First-principles data

compound & space group & theory & result \\
\hline
AgBi$_3$Te$_3$S$_2$ & C2/m, No. 12 & DFT (PBE) & unit-cell volume (36 atoms) 1120 Å³; volume per atom 31.12 Å³ \\
calcium ferrite-type SrIn$_2$O$_4$ & - & r2SCAN meta-GGA & cell volume V 372.1 Å³; number of atoms in the cell 28 \\
Cs3GaF6 & I4/mmm & r2SCAN meta-GGA & volume of the unit cell (Z = 2) 419.9 Å³ \\
La$_3$AsS$_3$ & P222$_1$, No. 17 & r²SCAN+rVV10 & unit cell volume 688.2 Å³; number of formula units Z 4 \\